{"compound": "V5O4 (0 1 0) surface", "space_group": "C2/m", "method": "r2SCAN", "γ_surf [J/m2]": 1.46}
{"compound": "21R-carborundum", "experiment": "SiC (4H, P63mc): thermal conductivity = 490 W/(m K) (298 K, high purity); SiC (6H, P63mc): thermal conductivity = 273 W/(m K) (single crystal, along c, 300 K, semi-insulating); SiC (hexagonal α, P63mc): thermal conductivity = 490 W/(m K) (single crystal, in the basal plane, 298 K)", "method": "r2SCAN", "minimum optical phonon frequency ω_min at the Γ point (imaginary modes negative) [cm⁻¹]": 129.2, "direction-averaged lattice contribution to the thermal conductivity at 300 K [W/(m·K)]": 366.3, "κL (⊥ c, 300 K) [W/(m·K)]": 410.3, "κL along the c axis at 300 K [W/(m·K)]": 278.3, "mean phonon thermal conductivity κph at 300 K, excluding phonon-isotope scattering [W/(m·K)]": 412.5}
{"compound": "Cu2HgSiSe4", "space_group": "Pmn21", "method": "r2SCAN", "VB1–VB2 splitting [eV]": 0.01}
{"compound": "L12 Pd3Pt", "method": "HSE06", "theoretical band gap Eg [eV]": 0.00}
{"compound": "Bi3ScS6", "space_group": "R-3", "method": "r²SCAN with spin–orbit coupling", "remark": "The undoped crystal's own electrons and holes change the coefficient by 10 μV/K or more up to 10¹⁸ per cm³ at 900 K, and the second set's often at heavier doping and lower temperature too. Those values hang on the gap, and on giving electrons and holes the same relaxation time. r2SCAN usually makes a gap too narrow. HSE06 gives these bands a gap of 1.78 eV", "intrinsic carrier concentration at 900 K [per cm³]": 8.6e+16}
{"compound": "Li3BrICl", "space_group": "Cc", "system": "+0.75% biaxial strain in the (100) plane", "method": "r²SCANh", "theoretical band gap Eg [eV]": 5.65}
{"compound": "Ta3MnFe8", "space_group": "R3m", "method": "r2SCAN", "electronic density of states N(EF) with SO coupling [per eV per atom]": 0.58, "E_coh (SOC) [eV per atom]": 5.32}
{"compound": "Ca2Zr3O8", "space_group": "C2/m", "method": "r2SCAN", "E above hull [meV/atom]": 59, "atomization energy per atom [eV per atom]": 6.95, "density [g/cm^3]": 4.30}
{"compound": "SrPtSnGe2", "space_group": "I4mm", "method": "r2SCAN", "bare intraband plasma frequency ħω_p [eV]": 5.13, "minimum unscreened plasma energy over polarizations [eV]": 4.26, "lowest plasmon frequency [eV]": 13.86, "total solar absorptance of an opaque surface [%]": 42, "daylight transmittance of a 10 nm film [%]": 28, "energy width ΔE of the hyperbolic window [eV]": 0.00}
{"compound": "BaNdFe2O5", "space_group": "Pmma", "method": "r²SCAN+U", "stiffness coefficient c44 [GPa]": 47.9, "stiffness coefficient c55 [GPa]": 45.8, "stiffness coefficient c66 [GPa]": 106}
{"compound": "Li4SrP2", "space_group": "R-3m", "system": "vanadium-for-lithium substitution, site 6c at 0 0 0.14", "method": "HSE06", "(2+/1+) double donor level above the valence band [eV]": 0.43, "(2+/1+) double donor level below the conduction band [eV]": 1.22, "(1+/0) donor level above the valence band [eV]": 1.28, "(1+/0) donor level below the conduction band [eV]": 0.37, "(0/1-) acceptor level above the valence band [eV]": 1.62, "(0/1-) acceptor level below the conduction band [eV]": 0.03}
{"compound": "SrAuIn2Ge", "space_group": "I4mm", "system": "-0.5% uniaxial strain along [110]", "method": "r2SCAN", "mean lateral strain ε_lat [%]": 0.135}